Computed values

| Compound | Space group | Case | Theory | Result |
|---|---|---|---|---|
| SnGa3Zn2 | Cmcm, orthorhombic | 119Sn Mössbauer effect | DFT (r2SCAN) | δ(Sn) relative to CaSnO3 or SnO2 2.63 mm/s; quadrupole splitting ΔEQ of Sn 0.71 mm/s; Vzz(Sn) -7.86 ×10²¹ V/m²; Sn quadrupolar asymmetry parameter ηQ 0.78 |
| AlBe7AsTe7 | Pmm2, orthorhombic | carriers: holes | hybrid DFT (HSE06) | HSE06 hole effective mass along the lightest direction 0.40 m_0; HSE06-calculated hole mass mh along the highest-mass direction 0.43 m_0; assured valence-band density of states effective mass at the HSE06 level 0.57 m_0; p-type Fermi surface complexity factor calculated with the HSE06 hybrid functional 1.6; assured hole Fermi surface complexity factor (HSE06) 1.6; smallest HSE06-calculated vertical energy distance from the hole band to the next band near the VB edge 0.01 eV |
| ZnCaOSe | P63mc, hexagonal | - | DFT (r2SCAN) | Vzz(Se) -3.32 ×10²¹ V/m²; Se quadrupolar asymmetry parameter ηQ 0.00 |
| CaSr2Ba8 | C2/m, monoclinic | - | DFT (r2SCAN) | magnitude of the Ca quadrupole coupling constant 0.297 MHz; highest pure quadrupole resonance frequency of calcium 0.061 MHz |